r2SCAN predicts that La4O4S3 (space group Amm2) (at 300 K) has a wavenumber below which modes carry 50% of the heat in a polycrystal with 100 nm grains of 72 1/cm and a wavenumber below which modes carry 90% of the heat in a polycrystal with 100 nm grains of 310 1/cm.